Within r2SCAN + spin-orbit coupling, KMnF4·H2O (C2/c) is found to have a magnetic anisotropy energy density of 0.49 MJ/m³ and a magnetocrystalline anisotropy (MCA) of 0.33 meV per magnetic atom.
B1 Mn1 Os2 (No. 160) was studied in DFT (r2SCAN), where its magnetic moment equals 0.00 Bohr magnetons per atom.